With HSE06+D3, we obtain for HfSeS<sub>4</sub> in P2/m a volume of the unit cell of 133.4 Å³ and a number of atoms in the cell of 6.
With SevenNet-0 (machine-learned potential), we obtain for MgZn<sub>4</sub>CdO<sub>6</sub> in Cm a cell volume (24 atoms) of 313.4 Å³.
With PBEsol, we obtain for AuCuBr<sub>6</sub> in P3 a volume of the conventional unit cell of 624.0 Å³ and a number of formula units Z of 3.
With PBEsol, we obtain for YPt<sub>2</sub>Al in P6<sub>3</sub>/mmc a cell volume of 145.9 Å³ and a number of atoms in the cell of 8.